Computed values

Tl2CuI2Cl2 (I4/mmm, No. 139) by r²SCAN+rVV10 => magnetisation 0.056 T, spin polarisation at Fermi level -51 %
Zr3WMn8 (P1, No. 1) by DFT-r2SCAN => magnetisation 0.028 T, spin polarisation at Fermi level 16 %
RuPd3Pt12 (P4/mmm, No. 123) by DFT-r2SCAN => magnetisation 0.26 T, spin polarisation at Fermi level -10 %
Pu3BiH3 (Pm-3n, No. 223) by DFT-r2SCAN => magnetisation 1.62 T, spin polarisation at Fermi level 98 %
cubic Sc3In by DFT-r2SCAN => magnetisation 0.24 T, spin polarisation at Fermi level 72 %; vs lab value: Sc3In (P63/mmc): saturation moment per atom 0.0413 μB
CuRuO3 (Im-3, No. 204) by DFT-r2SCAN => magnetisation 0.35 T, spin polarisation at Fermi level -100 %
RbNp(PO4)2 (C2/m, No. 12) by r²SCAN+U => magnetisation 0.11 T
Mg3Co9Si16O39(CN)F9 (P1, No. 1) by r²SCAN+U+rVV10 (remark: the magnetic order is undecided) => magnetisation 0.34 T, lead of parallel spins over the best other order 0.0 meV per magnetic atom
Cs3Rb3VBr8 (R-3m, No. 166) by r²SCAN+U+rVV10 => magnetisation 0.054 T
Gd3Sb5O12 (I-43m, No. 217) by DFT-r2SCAN => magnetisation 0.25 T
CoCrN2 (R3m, No. 160) by DFT-r2SCAN => magnetisation 0.049 T, spin polarisation at Fermi level -14 %
Na4Np3TiS8 (R-3m, No. 166) by DFT-r2SCAN => magnetisation 0.42 T, spin polarisation at Fermi level 100 %
La3Rh7B2 (I4/mmm, No. 139) by DFT-r2SCAN => magnetisation 0.024 T, spin polarisation at Fermi level -15 %
Cs2PaBr5Cl (I4mm, No. 107) by r²SCAN+rVV10 => magnetisation 0.035 T
Ac2MgFeO6 (C2/m) by r²SCAN+U => magnetisation 0.37 T
Ti3NbO8 (P2/m, No. 10) by r²SCAN+U => magnetisation 0.047 T, spin polarisation at Fermi level 77 %
Li3CrV2Se6 (C2/m, No. 12) by DFT-r2SCAN => magnetisation 0.37 T, spin polarisation at Fermi level 100 %
LaAg (Cmcm, No. 63) by DFT-r2SCAN => magnetisation 0.035 T, spin polarisation at Fermi level 13 %
ReBr5 (rhenium pentabromide) (P-1, No. 2) by r²SCAN+rVV10 => magnetisation 0.14 T, spin polarisation at Fermi level 100 %
Ce2VZnAs2O2 (P-4m2, No. 115) by DFT-r2SCAN => magnetisation 0.40 T, spin polarisation at Fermi level 100 %
TlPb2PuCl8 (Pmmm, No. 47) by r²SCAN+rVV10 => magnetisation 0.17 T
ZnVF5 (P2_1/c, No. 14) by r²SCAN+U => magnetisation 0.27 T
ScFe4Ga4Al4 (I4/mmm, No. 139) by DFT-r2SCAN => magnetisation 0.46 T, spin polarisation at Fermi level -31 %
La5Gd3O12 (P1, No. 1) by DFT-r2SCAN => magnetisation 0.23 T